Calculated properties

| formula | functional | remark | result |
|---|---|---|---|
| F-43m GaP(110)/Fddd SrN6(001) interface | r2SCAN+rVV10 with HSE06 band edges | - | valence band lineup (film measured from the substrate) 2.41 eV; conduction band lineup (film measured from the substrate) -0.294 eV |
| R-3m NaTlO2(10-14)/R3m BaTiO3(11-20) interface, coincidence cell 2 | r2SCAN+rVV10 with HSE06 band edges | - | valence band lineup (film measured from the substrate) -0.452 eV; conduction band lineup (film measured from the substrate) -2.29 eV |
| I-4 InPS4(100) on Fm-3m ZrO2(111) | r2SCAN+rVV10 with HSE06 band edges | - | valence band lineup (film measured from the substrate) 1.42 eV; conduction band lineup (film measured from the substrate) -0.11 eV |
| I4_1/amd GdVO4(110)/P2_1/c La2Si2O7(001) interface | r2SCAN+rVV10 with HSE06 band edges | 4f levels left out | valence band lineup (film measured from the substrate) -0.53 eV; conduction band lineup (film measured from the substrate) -3.02 eV |
| P-3m1 Ge2Sb2Te5(0001)/P-3m1 BaMg2Sb2(0001) interface | r2SCAN+rVV10 with HSE06 band edges | - | valence band lineup (film measured from the substrate) -0.373 eV; conduction band lineup (film measured from the substrate) -1.21 eV |
| Fm-3m KCl(100)/R-3m GeSb2Te4(0001) interface | r2SCAN+rVV10 with HSE06 band edges | - | valence band lineup (film measured from the substrate) -2.75 eV |
| I4/mmm Ba2HfS4(001) on R-3 NiTiO3(10-14), fit 2 | r2SCAN+rVV10 with HSE06 band edges | - | valence band lineup (film measured from the substrate) 1.43 eV; conduction band lineup (film measured from the substrate) -1.11 eV |
| P-3m1 SnS2(0001)/P6_3/mmc WS2(0001) interface | r2SCAN+rVV10 with HSE06 band edges | - | valence band lineup (film measured from the substrate) -1.82 eV; conduction band lineup (film measured from the substrate) -1.04 eV |
| P-4m2 AlGaAs2(100) [zincblende (110)]/Fm-3m Li2S(110) interface | r2SCAN+rVV10 with HSE06 band edges | - | valence band lineup (film measured from the substrate) 2.32 eV; conduction band lineup (film measured from the substrate) -0.254 eV |
| Fm-3m CaS(100)/I4/mmm La2O2Te(102) interface | r2SCAN+rVV10 with HSE06 band edges | - | valence band lineup (film measured from the substrate) -1.39 eV; conduction band lineup (film measured from the substrate) -0.609 eV |
| R-3 Te4O9(0001)/P6_3/mmc MoS2(0001) interface | r2SCAN+rVV10 with HSE06 band edges | - | valence band lineup (film measured from the substrate) -1.76 eV; conduction band lineup (film measured from the substrate) 0.410 eV |
| F-43m BeTe(110)/I-42d CuInSe2(110) interface, coincidence cell 2 | r2SCAN+rVV10 with HSE06 band edges | this method missed its lab check | valence band lineup (film measured from the substrate) -0.22 eV; conduction band lineup (film measured from the substrate) 1.42 eV |
| R3m GeTe(11-20)/I4_1/amd HfSiO4(100) interface | r2SCAN+rVV10 with HSE06 band edges | - | valence band lineup (film measured from the substrate) 4.56 eV; conduction band lineup (film measured from the substrate) -2.03 eV |
| Fdd2 Sr3As4(010)/P4_2/mnm SnO2(101) interface | r2SCAN+rVV10 with HSE06 band edges | - | valence band lineup (film measured from the substrate) 3.11 eV; conduction band lineup (film measured from the substrate) 1.38 eV |
| R-3m SrCN2(01-12)/P6_3/mmc WSe2(0001) interface | r2SCAN+rVV10 with HSE06 band edges | - | valence band lineup (film measured from the substrate) -0.107 eV; conduction band lineup (film measured from the substrate) 2.89 eV |
| C2/m As2Te3(201)/Immm K2PtS2(011) interface, coincidence cell 2 | r2SCAN+rVV10 with HSE06 band edges | - | valence band lineup (film measured from the substrate) -0.170 eV; conduction band lineup (film measured from the substrate) -1.91 eV |
| Amm2 BaTiO3(100) on Ia-3 Mg3P2(100) | r2SCAN+rVV10 with HSE06 band edges | - | valence band lineup (film measured from the substrate) -2.84 eV; conduction band lineup (film measured from the substrate) -1.55 eV |
| Pn-3m Ag2O(110) on P42/mnm SnO2(100) | r2SCAN+rVV10 with HSE06 band edges | - | valence band lineup (film measured from the substrate) 2.06 eV; conduction band lineup (film measured from the substrate) 0.235 eV |
| Pm-3m KMgF3(100)/I4/mcm SrS2(001) interface | r2SCAN+rVV10 with HSE06 band edges | - | valence band lineup (film measured from the substrate) -3.54 eV; conduction band lineup (film measured from the substrate) 3.88 eV |
| F-43m ZnTe(110)/I4/m Ba2CaWO6(112) interface | r2SCAN+rVV10 with HSE06 band edges | - | valence band lineup (film measured from the substrate) 2.63 eV; conduction band lineup (film measured from the substrate) 0.41 eV |
| F-43m CdSe(110)/P2/c InNbO4(110) interface | r2SCAN+rVV10 with HSE06 band edges | - | valence band lineup (film measured from the substrate) 1.91 eV; conduction band lineup (film measured from the substrate) -1.57 eV |
| P6_3/mmc MoS2(0001)/F-43m BP(111)B interface | r2SCAN+rVV10 with HSE06 band edges | - | valence band lineup (film measured from the substrate) 0.36 eV; conduction band lineup (film measured from the substrate) -0.14 eV |
| Fm-3m BaO(100) on P4mm BaTiO3(100) | r2SCAN+rVV10 with HSE06 band edges | - | valence band lineup (film measured from the substrate) 0.102 eV; conduction band lineup (film measured from the substrate) 0.0441 eV |
| R-3m Ge4As2Te7(0001)/Fm-3m PbS(100) interface, coincidence cell 2 | r2SCAN+rVV10 with HSE06 band edges | - | valence band lineup (film measured from the substrate) -0.0395 eV |